Computed values

Q: What does r2SCAN give for Be1 Cu1 Os4 Zr3 (C2/m)?
A: The conventional cell volume is 572.0 Å³ and the number of formula units Z is 4.

Q: What does BEEF-vdW give for calcium carbonate (Imm2)?
A: The conventional cell volume is 125.6 Å³, the number of formula units Z is 2 and the volume per atom is 12.56 Å³.

Task: estimate the PET-OMAD-S (machine-learned potential) result for Zr3NbC2N2 (P-6m2).
Answer: conventional cell volume (Z = 1) 94.04 Å³ and volume per atom 11.76 Å³

Q: What does PBEsol give for dinickel silicide (Pnma)?
A: The conventional cell volume (12 atoms) is 127.4 Å³.

Task: estimate the HSE06 result for Al3 Hf2 Mn2 (P6/mmm) (remark: not the ground state).
Answer: conventional cell volume (7 atoms) 124.7 Å³

Q: What does PBEsol give for Au4 Cu4 In1 (I4/m)?
A: The conventional cell volume (18 atoms) is 272.8 Å³.

Task: estimate the PBEsol result for Au1 Ba1 In1 Pt1 (R3m).
Answer: conventional cell volume (hexagonal axes, 12 atoms) 310.0 Å³

Task: estimate the CHGNet 0.3.0 (machine-learned potential) result for chromium dioxide (P42nm) (remark: not the ground state).
Answer: conventional cell volume (Z = 2) 60.36 Å³ and volume per atom 10.06 Å³

Q: What does r2SCAN+rVV10 give for cadmium telluride (Pa-3)?
A: The conventional cell volume (16 atoms) is 502.9 Å³.

Task: estimate the HSE06 result for neodymium oxytelluride (I4/mmm).
Answer: conventional cell volume 212.3 Å³ and number of atoms in the cell 10

Q: What does r2SCAN+U give for Sr2NbMoO6 (Fm-3m)?
A: The conventional cell volume (40 atoms) is 530.0 Å³ and the volume per atom is 13.25 Å³.

Task: estimate the LDA result for Ga1 K1 Se2 (I-42d).
Answer: conventional cell volume 433.3 Å³ and number of formula units Z 4